Computed values

Al3TaN4 (P63/mmc, hexagonal) by r2SCAN, quasi-harmonic to first order, at constant pressure, with the electrons' part, if any -> C_P (r²SCAN, T = 300 K) 136.0 J/(mol K)
zinc antimonite (ZnSb2O4) (P42/mbc, tetragonal) by r2SCAN meta-GGA -> heat capacity at 50 K and constant volume 35.0 J/(mol K), heat capacity at 100 K and constant volume 72.8 J/(mol K), heat capacity at 200 K and constant volume 117.6 J/(mol K), heat capacity at 298 K and constant volume 140.7 J/(mol K), heat capacity at 600 K and constant volume 164.5 J/(mol K), heat capacity at 1000 K and constant volume 170.8 J/(mol K)
TaNb14Ru (P4/mmm) by r2SCAN meta-GGA -> energy above hull (E_hull) 7 meV/atom, cohesion energy 6.59 eV per atom, DOS at E_F 1.18 per eV per atom, band value of the electronic specific heat coefficient 44.6 mJ/(mol K²), ρ 9.30 g/cm^3, formation energy with SOC -0.072 eV per atom
BaCaAgZn (Amm2, orthorhombic) by r2SCAN meta-GGA -> energy above hull (E_hull) 49 meV/atom, cohesion energy 2.33 eV per atom, DOS at E_F 0.71 per eV per atom, band value of the electronic specific heat coefficient 6.68 mJ/(mol K²), ρ 4.56 g/cm^3
Zr3Al2 (P42/mnm, tetragonal) by r2SCAN meta-GGA -> vib. entropy (50 K) 13.5 J/(mol K), vib. entropy (100 K) 48.0 J/(mol K), vib. entropy (200 K) 110.0 J/(mol K), vib. entropy (298 K) 153.5 J/(mol K), vib. entropy (600 K) 237.0 J/(mol K), vib. entropy (1000 K) 300.0 J/(mol K)
Li2TaNbO4 (P-6m2, hexagonal) by r2SCAN meta-GGA -> heat capacity at 50 K and constant volume 8.8 J/(mol K), heat capacity at 100 K and constant volume 40.8 J/(mol K), heat capacity at 200 K and constant volume 111.2 J/(mol K), heat capacity at 298 K and constant volume 148.8 J/(mol K), heat capacity at 600 K and constant volume 184.8 J/(mol K), heat capacity at 1000 K and constant volume 193.6 J/(mol K)
CaCoGe (P4/nmm, tetragonal) by PBEsol+DMFT -> electronic specific-heat coefficient γ 6.633 mJ/(mol K²)
RhPt7B3 (Cm, monoclinic) by r2SCAN meta-GGA -> energy above hull (E_hull) 27 meV/atom, cohesion energy 6.05 eV per atom, DOS at E_F 0.45 per eV per atom, band value of the electronic specific heat coefficient 11.8 mJ/(mol K²), ρ 17 g/cm^3, formation energy with SOC -0.220 eV per atom
Zn0.75Hf0.25O1.25 glass by r2SCAN+rVV10 (remark: a learned potential made the glass) -> S_vib(300 K) 2.78 k_B per atom, ZPE 59.8 meV/atom
Ni3GeTe2, 2D form, two layers, turned 180°, Te over Ge by PBEsol+DMFT -> electronic specific-heat coefficient γ 9.000 mJ/(mol K²)
Ni12SiAs3 (P4/mmm) by r2SCAN meta-GGA -> energy above hull (E_hull) 58 meV/atom, cohesion energy 4.51 eV per atom, DOS at E_F 0.74 per eV per atom, band value of the electronic specific heat coefficient 28.0 mJ/(mol K²), ρ 9.03 g/cm^3
Ta2NbSi2C5 (P3m1, trigonal) by PBEsol+DMFT -> electronic specific-heat coefficient γ 11.06 mJ/(mol K²)
TaPd7 (I4/mmm, tetragonal) by r2SCAN meta-GGA -> energy above hull (E_hull) 20 meV/atom, cohesion energy 4.91 eV per atom, DOS at E_F 0.33 per eV per atom, band value of the electronic specific heat coefficient 6.24 mJ/(mol K²), ρ 12.73 g/cm^3, formation energy with SOC -0.326 eV per atom
ZrPdAuTl (F-43m, cubic) by PBEsol+DMFT -> electronic specific-heat coefficient γ 3.564 mJ/(mol K²)
Tutton salt Rb2Mn(SO4)2·6H2O by r2SCAN+U -> heat capacity at 50 K and constant volume 118 J/(mol K), heat capacity at 100 K and constant volume 217 J/(mol K), heat capacity at 200 K and constant volume 332 J/(mol K), heat capacity at 298 K and constant volume 418 J/(mol K), heat capacity at 600 K and constant volume 561 J/(mol K), heat capacity at 1000 K and constant volume 642 J/(mol K)
Sc2ZrAs2 (P4/mbm, tetragonal) by r2SCAN meta-GGA -> energy above hull (E_hull) 83 meV/atom, cohesion energy 5.12 eV per atom, DOS at E_F 0.50 per eV per atom, band value of the electronic specific heat coefficient 5.95 mJ/(mol K²), ρ 5.59 g/cm^3
La4Au9Al13 (P-6m2, hexagonal) by r2SCAN meta-GGA -> energy above hull (E_hull) 0.0 meV/atom, cohesion energy 4.33 eV per atom, DOS at E_F 0.38 per eV per atom, band value of the electronic specific heat coefficient 23.1 mJ/(mol K²), ρ 8.71 g/cm^3, formation energy with SOC -0.785 eV per atom
ScAlN2 (P2/m, monoclinic) by PET-OMAD-S (machine-learned potential) -> lowest optical-branch frequency at the BZ center (negative for an imaginary mode) 165.2 cm^-1, direction-averaged CLTE at 300 K 9.029 ppm/K, Grüneisen parameter at 300 K 1.935, C_p at 300 K 73.64 J/(mol K), absolute entropy at 298.15 K 57.40 J/(mol K)
Sb4Te3Se3 (Cm, monoclinic) by r2SCAN+rVV10 -> heat capacity at 50 K and constant volume 138 J/(mol K), heat capacity at 100 K and constant volume 209 J/(mol K), heat capacity at 200 K and constant volume 238 J/(mol K), heat capacity at 298 K and constant volume 244 J/(mol K), heat capacity at 600 K and constant volume 248 J/(mol K), heat capacity at 1000 K and constant volume 249 J/(mol K)
SrCu2AlSi (Imm2, orthorhombic) by r2SCAN meta-GGA -> energy above hull (E_hull) 112 meV/atom, cohesion energy 3.86 eV per atom, DOS at E_F 0.37 per eV per atom, band value of the electronic specific heat coefficient 4.35 mJ/(mol K²), ρ 4.92 g/cm^3
Sc2TiC2 (C2/m, monoclinic) by PBEsol+DMFT -> electronic specific-heat coefficient γ 5.255 mJ/(mol K²)
La4Ge3 (I-43d) by r2SCAN meta-GGA -> energy above hull (E_hull) 0.0 meV/atom, cohesion energy 4.88 eV per atom, DOS at E_F 0.03 per eV per atom, band value of the electronic specific heat coefficient 0.42 mJ/(mol K²), ρ 6.20 g/cm^3
Ta3Ru (Pm-3n, cubic) by PBEsol+DMFT -> electronic specific-heat coefficient γ 6.236 mJ/(mol K²)
Cu2WSe4 (I-42m) by r2SCAN+rVV10 -> heat capacity at 50 K and constant volume 59.5 J/(mol K), heat capacity at 100 K and constant volume 113.4 J/(mol K), heat capacity at 200 K and constant volume 153.3 J/(mol K), heat capacity at 298 K and constant volume 164.5 J/(mol K), heat capacity at 600 K and constant volume 172.2 J/(mol K), heat capacity at 1000 K and constant volume 173.6 J/(mol K)